[r²SCAN+rVV10] C4H14O8P2Zn (space group C2/c, No. 15): field gradient Vzz (Zn) = -1.75 ×10²¹ V/m², field gradient's asymmetry (Zn) = 0.76, quadrupole coupling size (Zn) = 5.18 MHz, highest NQR line (Zn) = 1.42 MHz, field gradient Vzz (P) = -4.23 ×10²¹ V/m², field gradient's asymmetry (P) = 0.82
[r2SCAN] Ta2VGa2 (space group P4/mbm, No. 127): field gradient Vzz (Ta) = 4.66 ×10²¹ V/m², field gradient's asymmetry (Ta) = 0.11, quadrupole coupling size (Ta) = 357 MHz, highest NQR line (Ta) = 76.5 MHz, field gradient Vzz (V) = 1.38 ×10²¹ V/m², field gradient's asymmetry (V) = 0.00
[r2SCAN] SrIrPdGe2 (space group P4/nmm, No. 129): field gradient Vzz (Sr) = 2.12 ×10²¹ V/m², field gradient's asymmetry (Sr) = 0.00, quadrupole coupling size (Sr) = 15.6 MHz, highest NQR line (Sr) = 2.60 MHz, field gradient Vzz (Pd) = 8.37 ×10²¹ V/m², field gradient's asymmetry (Pd) = 0.00
[r²SCAN+rVV10] C6H8N2S4 (space group P2_1/c, No. 14): field gradient Vzz (N) = -7.55 ×10²¹ V/m², field gradient's asymmetry (N) = 0.83, quadrupole coupling size (N) = 3.73 MHz, highest NQR line (N) = 3.57 MHz